Simulation summary

compound	symmetry	system	method	remark	formation energy [eV/atom]	observed
Sc2Pd6B	Fm-3m	-	DFT-r2SCAN	-	-0.82	-
(N2H6)(BF4)2	P-1	-	r²SCAN+rVV10	-	-1.94	-
PdH	Fm-3m	-	r²SCAN+D3	-	-0.09	-
CdAsSe2Br	C2/m	-	r²SCAN+rVV10	-	-0.49	-
SrAl2PtPb	I4mm	-	DFT (LDA)	doubtful: it includes the strain energy of another functional's geometry	-0.67	-
BaSr4Sc	Amm2	-	PET-OMat-S (machine-learned potential)	-	0.21	-
Al2S3	Cc	-	DFT-r2SCAN	-	-1.24	Al2S3 (P61): formation enthalpy -1.501 eV/atom (single crystal, 298 K)
Mg2LaBiO6	R3	R3 configuration, 62% heteroatomic pairs	DFT-PBEsol	-	-2.27	-
Zr6CN5	P4/mmm	-	DFT-HSE06	doubtful: it includes the strain energy of another functional's geometry	-1.73	-
Cs2Ca2NpO6	C2/m	-	DFT-r2SCAN	-	-2.84	-
Ba2SrMg2Sb4	C2/m	-	DFT-r2SCAN	-	-1.07	-
Ta4RuCo4Ni	P4/mmm	-	DFT (LDA)	doubtful: it includes the strain energy of another functional's geometry	-0.14	-
PdSeO3	C2/m	-	r²SCAN+rVV10	-	-0.70	-
Sr5Cu12ZrSi6Se24	C2	-	r²SCANh	-	-0.82	-
HfSnO4	I41/amd	-	RPA@r²SCAN	-	-2.57	-
Fe2PaF11	Ibam	-	r²SCAN+U	-	-3.15	-
Ba2MgS3	Pnma	-	r²SCAN+rVV10	-	-2.20	-
Ni2Rh5Pt	I4/mmm	-	DFT-r2SCAN	-	-0.01	-
Y7Cu3	P6_3mc	-	DFT-r2SCAN	-	-0.12	-
CaAu6In2	C2/m	-	DFT-r2SCAN	-	-0.35	-
Mg3ZnMo4O16	C2	-	DFT-HSE06	-	-2.20	-
K2NpCl7	C2/c	-	r²SCAN+U	-	-1.88	-
Sc4IrAg3	P4/mmm	-	MS0	-	-0.56	-
Mg3HgZn3O7	R3m	-	DFT-r2SCAN	-	-1.96	-
Na3Zn2SbO6	C2/m	-	DFT-r2SCAN	-	-1.78	-
KTlS3	Cmc2_1	-	r²SCAN+rVV10	-	-0.62	-
L21 LuCu2In	-	-	DFT-r2SCAN	-	-0.34	-
HfTiInAl	P4mm	-	DFT-r2SCAN	-	-0.34	-
Ca2Zn2SiGe	P-6m2	-	DFT-r2SCAN	-	-0.57	-
LuGeS	P4/nmm	-	DFT-PBEsol	-	-1.36	-
WCuAl	Imma	-	DFT-PBEsol	-	-0.10	-
Ra2MgSb2	Ibam	-	r²SCAN+rVV10	-	-1.07	-